Calculations on Hf2TiRuO8 (C2/m) with PBEsol yield a unit cell volume (Z = 2) of 274.3 Å³ and a volume per atom of 11.43 Å³.

With vdW-DF-cx, we obtain for Cu4Sn3Bi (Pmm2) a unit cell volume of 156.6 Å³ and a number of atoms in the cell of 8.

Calculations on ZnHg2Se2Te (P1) with PBEsol yield a unit cell volume (Z = 2) of 340.9 Å³.

With r2SCAN, we obtain for TaNb2O6 (Pbcn) a unit cell volume (Z = 4) of 423.4 Å³.

Calculations on Fe3Al2Ge (P6/mmm) with r2SCAN yield a unit cell volume (Z = 1) of 87.90 Å³ and a volume per atom of 14.65 Å³.

With SevenNet-0 (machine-learned potential), we obtain for Sc2PdLi (Immm) a unit cell volume of 149.7 Å³ and a number of atoms in the cell of 8.

Calculations on Al2Cu2S2TeSe (Cm) with HSE06 yield a unit cell volume (16 atoms) of 314.7 Å³ and a volume per atom of 19.67 Å³.

Calculations on MgSc2Zr (P4/mmm) with SCAN yield a unit cell volume (4 atoms) of 94.34 Å³ and a volume per atom of 23.58 Å³.

With r2SCAN, we obtain for ZnS (Pa-3) a unit cell volume (16 atoms) of 290.2 Å³.

With r2SCAN, we obtain for BaSr3Au4Sb4 (C2/m) a unit cell volume of 696.7 Å³ and a number of formula units Z of 2.

With rigid-ion Morse (force field), we obtain for SrCaTi2O6 (Imm2) a unit cell volume of 234.1 Å³ and a number of formula units Z of 2.

Calculations on Be3HgO4 (I-42m) with PBE yield a unit cell volume (Z = 2) of 147.4 Å³.